Simulation summary

A (001) slab of BaNi2S4 (P2_1/m) (BaS-terminated, with BaS beneath, from the bulk band edges) was studied in hybrid DFT (HSE06), where its conduction band minimum below the vacuum level equals 3.13 eV.